DFT results

At the PET-OMat-S (machine-learned potential) level, rock salt lead(II) selenide in Fm-3m shows a unit-cell volume (8 atoms) of 240.3 Å³.

According to MACE-MPA-0 (machine-learned potential), FeCoB in Ima2 has a unit-cell volume (Z = 4) of 105.5 Å³ and a volume per atom of 8.791 Å³.

According to r²SCAN+rVV10, titanium azide trichloride in Cm has a unit-cell volume (Z = 2) of 265.4 Å³.

According to MACE-MPA-0 (machine-learned potential), Ag5AsSc in P4/mmm has a unit-cell volume (Z = 1) of 138.5 Å³ and a volume per atom of 19.78 Å³.

At the r²SCAN+U level, C2CuK2O6 in Fdd2 shows a unit-cell volume (Z = 8) of 1233 Å³.

At the DFT (PBEsol) level, AlGa2O6Sc in R3 shows a unit-cell volume (hexagonal axes) of 295.2 Å³ and a number of formula units Z of 3.

At the r2SCAN meta-GGA level, CaPt3 in Pm-3m shows a unit-cell volume of 67.28 Å³ and a number of formula units Z of 1.

At the PET-OMAD-S (machine-learned potential) level, Ca2AgGe in Amm2 shows a unit-cell volume (8 atoms) of 198.8 Å³.